| Crystal | Space group | Theory | Optical absorption per unit volume of a small spherical particle in water between 400 and 700 nm [μm²/μm³] | Optical absorption per unit volume of a small spherical particle in water between 700 and 1350 nm [μm²/μm³] |
|---|---|---|---|---|
| MgZn₆Ga₆ | P6/mmm, No. 191 | r²SCAN | 3.9 | 1.2 |
| LaPd₆Sn | P4/mmm, No. 123 | r²SCAN | 14 | 3.4 |
| La₂RhAu₃Ge₄ | P4̄m2, No. 115 | r²SCAN | 18 | 6.5 |
| Ca₃Ir₂As₄ | C2/m, No. 12 | r²SCAN | 18 | 6.5 |
| Cs₂BaOs₃O₁₂ | R3̄m, No. 166 | r²SCAN | 4.3 | 9.7 |
| SrPdIn₂ | Cmcm, No. 63 | r²SCAN | 19 | 6.1 |
| Mg5Si3 | P4/ncc | r²SCAN | 8.1 | 4.5 |
| HfZrBi | Pnma, No. 62 | r²SCAN | 13 | 5.2 |
| SrZn₇Al₅ | Imm2, No. 44 | r²SCAN | 7.1 | 2.2 |
| ZrAgSn | P63mc | r²SCAN | 13 | 4.9 |
| Cu₃Al | P4/mmm, No. 123 | r²SCAN | 25 | 0.75 |
| La₂SnSb₄ | P4̄m2, No. 115 | r²SCAN+rVV10 | 14 | 7.0 |
| Ba₂IrO₄ | I4/mmm, No. 139 | r²SCAN | 6.2 | 14 |
| CaLa₂In | P4/mmm, No. 123 | r²SCAN | 24 | 5.0 |
| BaSb₂As | C2/m, No. 12 | r²SCAN+rVV10 | 10 | 2.8 |
| WFeCo₂ | P4/mmm, No. 123 | r²SCAN | 7.4 | 2.0 |